DFT results

| Crystal | Space group | Functional | Result |
|---|---|---|---|
| TiRh3Al2 | Cmme | r²SCAN-L | cell volume V 334.3 Å³; number of formula units Z 4 |
| F23 H6 Li6 Mg1 O3 V3 | R3 | HSE06 | cell volume V (hexagonal axes) 3187 Å³; number of formula units Z 3 |